First-principles data

DFT-r2SCAN predicts that spinel CdV2O4(311) surface has a DFT-r2SCAN adsorption energy of atomic hydrogen of -0.82 eV.
DFT-r2SCAN gives the (10-1) surface of Cu3O2(BO3) (P21/c) a DFT-r2SCAN adsorption energy of atomic hydrogen of -2.42 eV, a CH3 adsorption energy (r2SCAN) of -0.98 eV and an E_ads(H) − E_ads(CH3) (r²SCAN) of -1.44 eV.
DFT-r2SCAN predicts that the (10-10) surface of Zr5RuSb3 (P63/mcm) has a DFT-r2SCAN adsorption energy of atomic hydrogen of -1.176 eV.
DFT-r2SCAN gives Mn2FeGe3(001) surface (Cmmm) a DFT-r2SCAN adsorption energy of atomic hydrogen of -0.90 eV, a DFT-r2SCAN adsorption energy of atomic sulfur of -1.78 eV and an E_ads(H) − E_ads(S) (r2SCAN) of 0.88 eV.